Simulation summary

With SevenNet-l3i5 (machine-learned potential), we obtain for Al₅CoFe₄ (#123) a cell volume (10 atoms) of 117.9 Å³.
With PBE+D3(BJ), we obtain for 2H-SnS₂ a cell volume V (3 atoms) of 67.34 Å³ and a volume per atom of 22.45 Å³.
With r²SCAN, we obtain for In5GaP5As (P3m1) a volume of the unit cell of 303.3 Å³ and a number of formula units Z of 1.
Calculations on Ga₆Zr₅ (#65) with r²SCAN yield a conventional cell volume of 415.2 Å³ and a number of formula units Z of 2.